Computed values

Hf6ON2 (P-31m) by DFT-r2SCAN -> avg. Bader charge (Hf) 0.91 e, avg. Bader charge (O) -1.51 e, avg. Bader charge (N) -1.96 e
KTlGeSe₃ (C2/m) by r2SCAN+rVV10 -> avg. Bader charge (K) 0.83 e, avg. Bader charge (Tl) 0.56 e, avg. Bader charge (Ge) 1.01 e, avg. Bader charge (Se) -0.80 e
Cs2HgI2F2 (I4/mmm) by r2SCAN+rVV10 -> avg. Bader charge (Cs) 0.84 e, avg. Bader charge (Hg) 0.82 e, avg. Bader charge (I) -0.45 e, avg. Bader charge (F) -0.81 e
potassium silver rhodium chloride (KAg₂RhCl₆) (R3̄) by r2SCAN+rVV10 -> avg. Bader charge (K) 0.87 e, avg. Bader charge (Ag) 0.60 e, avg. Bader charge (Rh) 1.04 e, avg. Bader charge (Cl) -0.52 e
CuSc₆Se₃S₂ (C2/m) by DFT-r2SCAN -> avg. Bader charge (Cu) -2.09 e, avg. Bader charge (Sc) 1.60 e, avg. Bader charge (Se) -1.46 e, avg. Bader charge (S) -1.58 e
Nd3CuGeS7 (P63) by DFT-r2SCAN -> avg. Bader charge (Nd) 1.98 e, avg. Bader charge (Cu) 0.39 e, avg. Bader charge (Ge) 1.44 e, avg. Bader charge (S) -1.11 e
TiNb₂Te₄Se₂ (R3m) by r2SCAN+rVV10 -> avg. Bader charge (Ti) 1.67 e, avg. Bader charge (Nb) 1.19 e, avg. Bader charge (Te) -0.58 e, avg. Bader charge (Se) -0.87 e
intermetallic Cu₈Ga₂Al (C2/m) by DFT-r2SCAN -> avg. Bader charge (Cu) -0.25 e, avg. Bader charge (Ga) 0.19 e, avg. Bader charge (Al) 1.63 e
intermetallic SrPtGa₂ (Cmcm) by DFT-r2SCAN -> avg. Bader charge (Sr) 1.38 e, avg. Bader charge (Pt) -1.54 e, avg. Bader charge (Ga) 0.08 e
calcium copper sulfide (CaCu₂S₂) (Pnma) by DFT-r2SCAN -> avg. Bader charge (Ca) 1.51 e, avg. Bader charge (Cu) 0.40 e, avg. Bader charge (S) -1.16 e
lanthanum manganese nitride (LaMnN₃) (C2/m) by DFT-r2SCAN -> avg. Bader charge (La) 1.92 e, avg. Bader charge (Mn) 1.20 e, avg. Bader charge (N) -1.04 e
magnesium hafnium zirconium nitride (Mg₃Hf₂ZrN₆) (C2/m) by DFT-r2SCAN -> avg. Bader charge (Mg) 1.72 e, avg. Bader charge (Hf) 2.37 e, avg. Bader charge (Zr) 2.33 e, avg. Bader charge (N) -2.04 e
TlCeTeS (R3m) by r2SCAN+rVV10 -> avg. Bader charge (Tl) 0.51 e, avg. Bader charge (Ce) 1.78 e, avg. Bader charge (Te) -1.04 e, avg. Bader charge (S) -1.25 e
D03 Fe₃Ga (Fm3̄m) by DFT-r2SCAN -> avg. Bader charge (Fe) 0.02 e, avg. Bader charge (Ga) -0.07 e
SrGe₃Se₄ (Pm) by r2SCAN+rVV10 -> avg. Bader charge (Sr) 1.48 e, avg. Bader charge (Ge) 0.64 e, avg. Bader charge (Se) -0.85 e
ScHf2Ti3 (P-62m) by DFT-r2SCAN -> avg. Bader charge (Sc) 1.18 e, avg. Bader charge (Hf) -0.80 e